DFT results

K₃LuIr₂O₉ (space group P6₃/mmc, No. 194); DFT (r2SCAN); electrons per atom (filled shells, K 3p) 6.0; band centre from the valence band top (filled shells, K 3p) -12.26 eV; electrons per atom (filled shells, Lu 5d) 1.3; band centre from the valence band top (filled shells, Lu 5d) -3.39 eV; electrons per atom (filled shells, Lu 4f) 14; band centre from the valence band top (filled shells, Lu 4f) -2.51 eV
La₂Ni₄GaGe₃ (space group P4̄m2, No. 115); DFT (r2SCAN); electrons per atom (filled shells, Ge 4p) 3.0; band centre from the Fermi level (filled shells, Ge 4p) -3.09 eV
UScPo3 (space group Cmcm); r²SCAN+rVV10; electrons per atom (filled shells, Po 6p) 4.5; band centre from the Fermi level (filled shells, Po 6p) -2.92 eV
VNi₆Pd (space group P4/mmm, No. 123); DFT (r2SCAN); electrons per atom (filled shells, V 3d) 3.9; band centre from the Fermi level (filled shells, V 3d) -2.69 eV; electrons per atom (filled shells, Ni 3d) 8.8; band centre from the Fermi level (filled shells, Ni 3d) -2.04 eV; electrons per atom (filled shells, Pd 4d) 9.4; band centre from the Fermi level (filled shells, Pd 4d) -3.42 eV
C₆H₁₉N₇O₄ (space group P1̄, No. 2); r²SCAN+rVV10; electrons per atom (filled shells, N 2p) 4.0; band centre from the valence band top (filled shells, N 2p) -4.62 eV
PtZnIn (space group P6̄2m, No. 189); DFT (r2SCAN); electrons per atom (filled shells, In 5p) 2.3; band centre from the Fermi level (filled shells, In 5p) -4.11 eV
SrAu₉Al₂ (space group I4₁/amd, No. 141); DFT (r2SCAN); electrons per atom (filled shells, Au 5d) 9.7; band centre from the Fermi level (filled shells, Au 5d) -4.80 eV; electrons per atom (filled shells, Al 3p) 2.6; band centre from the Fermi level (filled shells, Al 3p) -4.33 eV
Ca₂Pt₄AgSi₃ (space group P4̄m2, No. 115); DFT (r2SCAN); electrons per atom (filled shells, Pt 5d) 9.1; band centre from the Fermi level (filled shells, Pt 5d) -3.99 eV; electrons per atom (filled shells, Ag 4d) 9.8; band centre from the Fermi level (filled shells, Ag 4d) -5.09 eV; electrons per atom (filled shells, Si 3p) 3.1; band centre from the Fermi level (filled shells, Si 3p) -4.06 eV
Ti₃InGa₂ (space group P4/mmm, No. 123); DFT (r2SCAN); electrons per atom (filled shells, Ti 3d) 3.0; band centre from the Fermi level (filled shells, Ti 3d) -1.43 eV; electrons per atom (filled shells, In 5s) 1.0; band centre from the Fermi level (filled shells, In 5s) -6.42 eV; electrons per atom (filled shells, In 5p) 2.4; band centre from the Fermi level (filled shells, In 5p) -3.28 eV
Ni5RuGa6 (space group Cmmm); DFT (r2SCAN); electrons per atom (filled shells, Ni 3d) 8.9; band centre from the Fermi level (filled shells, Ni 3d) -2.23 eV; electrons per atom (filled shells, Ru 4d) 7.6; band centre from the Fermi level (filled shells, Ru 4d) -2.74 eV; electrons per atom (filled shells, Ga 4s) 1.0; band centre from the Fermi level (filled shells, Ga 4s) -7.95 eV
Zr₇In₃N₂ (space group Cmmm, No. 65); DFT (r2SCAN); electrons per atom (filled shells, Zr 4d) 2.9; band centre from the Fermi level (filled shells, Zr 4d) -2.16 eV; electrons per atom (filled shells, In 5s) 1.1; band centre from the Fermi level (filled shells, In 5s) -6.40 eV; electrons per atom (filled shells, In 5p) 2.4; band centre from the Fermi level (filled shells, In 5p) -2.53 eV
LaAg4Al2 (space group I4/mmm); DFT (r2SCAN); electrons per atom (filled shells, Al 3p) 2.6; band centre from the Fermi level (filled shells, Al 3p) -3.26 eV
PbGe(BO3)2 (space group R-3); DFT (r2SCAN); electrons per atom (filled shells, Ge 4p) 1.0; band centre from the valence band top (filled shells, Ge 4p) -6.01 eV; electrons per atom (filled shells, B 2p) 1.0; band centre from the valence band top (filled shells, B 2p) -4.98 eV; electrons per atom (filled shells, O 2p) 5.0; band centre from the valence band top (filled shells, O 2p) -3.25 eV
LaIr₂B₂ (space group Fddd, No. 70); DFT (r2SCAN); electrons per atom (filled shells, La 5d) 2.0; band centre from the Fermi level (filled shells, La 5d) -3.39 eV; electrons per atom (filled shells, La 4f) 0.2; band centre from the Fermi level (filled shells, La 4f) -2.62 eV; electrons per atom (filled shells, Ir 5d) 7.8; band centre from the Fermi level (filled shells, Ir 5d) -4.08 eV
Y₂Pd₄AlSn (space group P3̄m1, No. 164); DFT (r2SCAN); electrons per atom (filled shells, Sn 5s) 1.3; band centre from the Fermi level (filled shells, Sn 5s) -8.00 eV; electrons per atom (filled shells, Sn 5p) 2.9; band centre from the Fermi level (filled shells, Sn 5p) -3.09 eV
Ag₃OsCl₈ (space group C222, No. 21); r²SCAN+rVV10; electrons per atom (filled shells, Ag 4d) 9.8; band centre from the valence band top (filled shells, Ag 4d) -2.59 eV; electrons per atom (filled shells, Os 5d) 6.0; band centre from the valence band top (filled shells, Os 5d) -3.97 eV; electrons per atom (filled shells, Cl 3p) 5.4; band centre from the valence band top (filled shells, Cl 3p) -3.41 eV
Sc2PtAl3 (space group R-3m); DFT (r2SCAN); electrons per atom (filled shells, Sc 3d) 1.8; band centre from the Fermi level (filled shells, Sc 3d) -1.71 eV; electrons per atom (filled shells, Pt 5d) 9.0; band centre from the Fermi level (filled shells, Pt 5d) -4.18 eV; electrons per atom (filled shells, Al 3p) 2.5; band centre from the Fermi level (filled shells, Al 3p) -3.46 eV
BiInSbO6 (space group P42nm); DFT (r2SCAN); electrons per atom (filled shells, Bi 6s) 1.5; band centre from the Fermi level (filled shells, Bi 6s) -9.07 eV; electrons per atom (filled shells, Bi 6p) 1.2; band centre from the Fermi level (filled shells, Bi 6p) -5.10 eV; electrons per atom (filled shells, In 5s) 0.5; band centre from the Fermi level (filled shells, In 5s) -6.28 eV
C₁₁H₁₆Cl₂N₂OPdS (space group P1̄, No. 2); r²SCAN+rVV10; electrons per atom (filled shells, N 2p) 3.5; band centre from the valence band top (filled shells, N 2p) -4.62 eV; electrons per atom (filled shells, H 1s) 0.7; band centre from the valence band top (filled shells, H 1s) -5.54 eV; electrons per atom (filled shells, Pd 4d) 8.8; band centre from the valence band top (filled shells, Pd 4d) -1.60 eV
CsFe2PdCl8 (space group C2/m); r²SCAN+U+rVV10; electrons per atom (filled shells, Cs 5p) 6.0; band centre from the valence band top (filled shells, Cs 5p) -7.64 eV; electrons per atom (filled shells, Fe 3d) 5.9; band centre from the valence band top (filled shells, Fe 3d) -6.58 eV; electrons per atom (filled shells, Pd 4d) 9.0; band centre from the valence band top (filled shells, Pd 4d) -1.38 eV
C₁₀H₈Cl₂N₂O₂ (space group Cc, No. 9); r²SCAN+rVV10; electrons per atom (filled shells, C 2p) 2.6; band centre from the valence band top (filled shells, C 2p) -5.00 eV; electrons per atom (filled shells, H 1s) 0.6; band centre from the valence band top (filled shells, H 1s) -5.86 eV; electrons per atom (filled shells, O 2p) 4.7; band centre from the valence band top (filled shells, O 2p) -2.49 eV
NiPdS₂ (space group P4̄m2, No. 115); DFT (r2SCAN); electrons per atom (filled shells, Ni 3d) 8.7; band centre from the Fermi level (filled shells, Ni 3d) -1.52 eV; electrons per atom (filled shells, Pd 4d) 8.9; band centre from the Fermi level (filled shells, Pd 4d) -2.88 eV; electrons per atom (filled shells, S 3p) 4.5; band centre from the Fermi level (filled shells, S 3p) -4.13 eV
AuSeCl₇ (space group P2₁/c, No. 14); r²SCAN+rVV10; electrons per atom (filled shells, Au 5d) 9.0; band centre from the valence band top (filled shells, Au 5d) -3.71 eV; electrons per atom (filled shells, Se 4p) 3.0; electrons per atom (filled shells, Cl 3p) 5.3; band centre from the valence band top (filled shells, Cl 3p) -2.01 eV
Mg₂Hf₃Zr₂ (space group Cmmm, No. 65); DFT (r2SCAN); electrons per atom (filled shells, Hf 5d) 3.0; band centre from the Fermi level (filled shells, Hf 5d) -1.58 eV; electrons per atom (filled shells, Zr 4d) 3.3; band centre from the Fermi level (filled shells, Zr 4d) -1.38 eV